Calculated properties

Task: estimate the PET-OMAD-S (machine-learned potential) result for HfGeS in P4/nmm.
Answer: lowest optical phonon frequency at Γ (imaginary shown as negative) 90.26 cm-1, orientation-averaged linear thermal expansion coefficient αL(300 K) 9.143 10⁻⁶/K, α⊥c(300 K) 9.065 10⁻⁶/K, CTE ∥ c at 300 K 9.299 10⁻⁶/K, thermodynamic Grüneisen parameter γth at 300 K 1.597 and molar heat capacity at constant pressure and 300 K 70.05 J/(mol K)

Task: estimate the PBEsol+DMFT result for cubic CoCu in No. 221 (at a pressure of 10 GPa).
Answer: Sommerfeld parameter γ 39.56 mJ/(mol K²)

Task: estimate the r²SCAN+rVV10 result for monoclinic BaSrVS4 in No. 11.
Answer: vibrational entropy at 50 K 33.6 J/(mol K), vibrational entropy at 100 K 91.7 J/(mol K), vibrational entropy at 200 K 181.3 J/(mol K), vibrational entropy at 298 K 242.2 J/(mol K), vibrational entropy at 600 K 359.1 J/(mol K) and vibrational entropy at 1000 K 446.6 J/(mol K)

Q: What does r2SCAN give for A15 Mo3Os in Pm-3n?
A: The energy above the hull (EAH) is 26 meV/atom, the cohesion energy is 6.24 eV atom⁻¹, the total DOS at the Fermi energy is 0.91 per eV per atom, the Sommerfeld constant without mass enhancement is 8.56 mJ/(mol K²), the ρ_calc is 12.94 g/cc and the formation energy with SOC is 0.003 eV atom⁻¹.
Experimentally, it has a density of 13.1 g/cm³ (approximate).

Task: estimate the r2SCAN result for orthorhombic PtZn2 in No. 71.
Answer: energy above the hull (EAH) 33 meV/atom, cohesion energy 3.35 eV atom⁻¹, total DOS at the Fermi energy 0.26 per eV per atom, Sommerfeld constant without mass enhancement 1.80 mJ/(mol K²), ρ_calc 12.8 g/cc and formation energy with SOC -0.457 eV atom⁻¹

Task: estimate the PBEsol result for tetragonal Zr2TiNi in No. 123.
Answer: lowest optical phonon frequency at Γ (imaginary shown as negative) 113.3 cm-1, orientation-averaged linear thermal expansion coefficient αL(300 K) 11.22 10⁻⁶/K, thermodynamic Grüneisen parameter γth at 300 K 1.795, molar heat capacity at constant pressure and 300 K 100.24 J/(mol K) and third-law entropy at 298.15 K 151.64 J/(mol K)

Task: estimate the PBEsol+DMFT result for CoBiTe in Pmn21.
Answer: Sommerfeld parameter γ 4.023 mJ/(mol K²)

Task: estimate the r²SCAN+U result for monoclinic Sr2Mn(BO3)2 in No. 12.
Answer: Cv(50 K) 33 J/(mol K), Cv(100 K) 94 J/(mol K), Cv(200 K) 157 J/(mol K), Cv(298 K) 190 J/(mol K), Cv(600 K) 240 J/(mol K) and Cv(1000 K) 260 J/(mol K)

Q: What does r²SCAN+rVV10 give for melt-quenched amorphous hafnium zirconium aluminum oxide (Hf0.4Zr0.35Al0.25O1.875) (remark: a learned potential made the glass)?
A: The vibrational entropy at 300 K is 2.20 k_B per atom and the zero-point vibrational energy (ZPVE) is 72.7 meV/atom.

Q: What does PBEsol+DMFT give for tetragonal HfCo2P2 in No. 139?
A: The Sommerfeld parameter γ is 16.080 mJ/(mol K²).

Q: What does r²SCAN+U+rVV10 give for triclinic MnPO3F·2H2O in No. 2?
A: The vibrational entropy at 50 K is 13 J/(mol K), the vibrational entropy at 100 K is 49 J/(mol K), the vibrational entropy at 200 K is 122 J/(mol K), the vibrational entropy at 298 K is 185 J/(mol K), the vibrational entropy at 600 K is 326 J/(mol K) and the vibrational entropy at 1000 K is 449 J/(mol K).

Task: estimate the r2SCAN result for monoclinic Ir2O5 in No. 15.
Answer: energy above the hull (EAH) 64 meV/atom, cohesion energy 4.82 eV atom⁻¹, total DOS at the Fermi energy 0.40 per eV per atom, Sommerfeld constant without mass enhancement 6.65 mJ/(mol K²), ρ_calc 10.41 g/cc and formation energy with SOC -0.783 eV atom⁻¹

Q: What does r²SCAN+rVV10 give for La6GeS5 in C2/m?
A: The energy above the hull (EAH) is 4 meV/atom, the cohesion energy is 5.98 eV atom⁻¹, the total DOS at the Fermi energy is 0.42 per eV per atom, the Sommerfeld constant without mass enhancement is 11.9 mJ/(mol K²) and the ρ_calc is 5.63 g/cc.

Q: What does r2SCAN give for Hf2RuIr in P4/mmm?
A: The energy above the hull (EAH) is 55 meV/atom, the cohesion energy is 7.44 eV atom⁻¹, the total DOS at the Fermi energy is 0.53 per eV per atom, the Sommerfeld constant without mass enhancement is 5.04 mJ/(mol K²), the ρ_calc is 15.77 g/cc and the formation energy with SOC is -0.909 eV atom⁻¹.

Task: estimate the r2SCAN result for cubic ScFe4P12 in No. 204.
Answer: energy above the hull (EAH) 71 meV/atom, cohesion energy 4.20 eV atom⁻¹, total DOS at the Fermi energy 0.37 per eV per atom, Sommerfeld constant without mass enhancement 14.6 mJ/(mol K²) and ρ_calc 4.62 g/cc

Q: What does PBEsol+DMFT give for the (001) surface of Zr2Ti2N3 in C2/m (5.1 Å film)?
A: The Sommerfeld parameter γ is 17.983 mJ/(mol K²).

Q: What does PBEsol+DMFT give for the (111) surface of NbW in Fd-3m (7.4 Å film)?
A: The Sommerfeld parameter γ is 5.258 mJ/(mol K²).

Q: What does r2SCAN give for tetragonal Sr2NiPt4Ga3 in No. 115?
A: The energy above the hull (EAH) is 54 meV/atom, the cohesion energy is 4.75 eV atom⁻¹, the total DOS at the Fermi energy is 0.47 per eV per atom, the Sommerfeld constant without mass enhancement is 11.0 mJ/(mol K²), the ρ_calc is 10.69 g/cc and the formation energy with SOC is -0.778 eV atom⁻¹.

Q: What does r2SCAN give for orthorhombic SrCaGaAl in No. 38?
A: The energy above the hull (EAH) is 41 meV/atom, the cohesion energy is 2.94 eV atom⁻¹, the total DOS at the Fermi energy is 0.61 per eV per atom, the Sommerfeld constant without mass enhancement is 5.80 mJ/(mol K²) and the ρ_calc is 3.09 g/cc.

Task: estimate the r2SCAN result for tetragonal Zr2Zn2Ga in No. 127.
Answer: energy above the hull (EAH) 101 meV/atom, cohesion energy 3.85 eV atom⁻¹, total DOS at the Fermi energy 0.50 per eV per atom, Sommerfeld constant without mass enhancement 5.85 mJ/(mol K²) and ρ_calc 7.11 g/cc

Q: What does r2SCAN give for monoclinic FeRh2Se4 in No. 8?
A: The energy above the hull (EAH) is 45 meV/atom, the cohesion energy is 4.10 eV atom⁻¹, the total DOS at the Fermi energy is 0.23 per eV per atom, the Sommerfeld constant without mass enhancement is 3.78 mJ/(mol K²) and the ρ_calc is 7.47 g/cc.

Task: estimate the r²SCAN+U result for cubic BiCu3O4 in No. 223.
Answer: energy above the hull (EAH) 136 meV/atom, total DOS at the Fermi energy 0.23 per eV per atom, Sommerfeld constant without mass enhancement 4.32 mJ/(mol K²), ρ_calc 8.27 g/cc and formation energy with SOC -0.757 eV atom⁻¹

Task: estimate the r²SCAN+rVV10 result for monoclinic Ba3SrAu2 in No. 12.
Answer: energy above the hull (EAH) 30 meV/atom, cohesion energy 3.21 eV atom⁻¹, total DOS at the Fermi energy 0.87 per eV per atom, Sommerfeld constant without mass enhancement 12.30 mJ/(mol K²), ρ_calc 5.36 g/cc and formation energy with SOC -0.504 eV atom⁻¹

Task: estimate the PBEsol+DMFT result for fct CoPt (uniaxially strained by +2.4% along [110], zero transverse strain).
Answer: Sommerfeld parameter γ 52.46 mJ/(mol K²)

Task: estimate the r²SCAN+U result for monoclinic BaFe2(SeO3)4 in No. 13.
Answer: vibrational entropy at 50 K 42 J/(mol K), vibrational entropy at 100 K 129 J/(mol K), vibrational entropy at 200 K 293 J/(mol K), vibrational entropy at 298 K 424 J/(mol K), vibrational entropy at 600 K 707 J/(mol K) and vibrational entropy at 1000 K 937 J/(mol K)

Task: estimate the r2SCAN result for orthorhombic V12Sn3Si in No. 47.
Answer: energy above the hull (EAH) 34 meV/atom, cohesion energy 4.61 eV atom⁻¹, total DOS at the Fermi energy 0.87 per eV per atom, Sommerfeld constant without mass enhancement 32.8 mJ/(mol K²), ρ_calc 7.04 g/cc and formation energy with SOC -0.204 eV atom⁻¹

Q: What does PET-OMAD-S (machine-learned potential) give for hexagonal HfTiB4 in No. 191?
A: The lowest optical phonon frequency at Γ (imaginary shown as negative) is 217.9 cm-1, the orientation-averaged linear thermal expansion coefficient αL(300 K) is 6.354 10⁻⁶/K, the α⊥c(300 K) is 3.906 10⁻⁶/K, the CTE ∥ c at 300 K is 11.25 10⁻⁶/K, the thermodynamic Grüneisen parameter γth at 300 K is 1.478 and the molar heat capacity at constant pressure and 300 K is 95.04 J/(mol K).

Q: What does r2SCAN give for TiGaAl2 in I4/mmm?
A: The energy above the hull (EAH) is 0.0 meV/atom, the cohesion energy is 4.12 eV atom⁻¹, the total DOS at the Fermi energy is 0.36 per eV per atom, the Sommerfeld constant without mass enhancement is 3.40 mJ/(mol K²) and the ρ_calc is 4.56 g/cc.

Q: What does r2SCAN give for trigonal Mn2Ni3Ga in No. 164?
A: The energy above the hull (EAH) is 21 meV/atom, the cohesion energy is 4.21 eV atom⁻¹, the total DOS at the Fermi energy is 0.74 per eV per atom, the Sommerfeld constant without mass enhancement is 10.44 mJ/(mol K²) and the ρ_calc is 8.09 g/cc.

Q: What does r2SCAN give for monoclinic Fe4Rh3Pt2 in No. 12?
A: The energy above the hull (EAH) is 64 meV/atom, the cohesion energy is 5.35 eV atom⁻¹, the total DOS at the Fermi energy is 0.57 per eV per atom, the Sommerfeld constant without mass enhancement is 12.15 mJ/(mol K²), the ρ_calc is 12.35 g/cc and the formation energy with SOC is -0.196 eV atom⁻¹.

Task: estimate the r2SCAN result for trigonal BaSrZn2O2Te2 in No. 156.
Answer: Cv(50 K) 72.0 J/(mol K), Cv(100 K) 128.8 J/(mol K), Cv(200 K) 169.6 J/(mol K), Cv(298 K) 184.0 J/(mol K), Cv(600 K) 195.2 J/(mol K) and Cv(1000 K) 197.6 J/(mol K)

Task: estimate the r²SCAN+rVV10 result for melt-quenched amorphous zirconium zinc niobium tellurium oxide (Zr0.77Zn0.13Nb0.05Te0.05O1.895) (remark: a learned potential made the glass).
Answer: vibrational entropy at 300 K 2.37 k_B per atom and zero-point vibrational energy (ZPVE) 66.7 meV/atom